Simulation summary

Task: estimate the PBE result for HfSnSi2O8 (Fmm2) (remark: doubtful: it includes the strain energy of another functional's geometry).
Answer: E_mix (ref. HfSiO4 and SnSiO4, both Fmmm) -17.23 meV atom⁻¹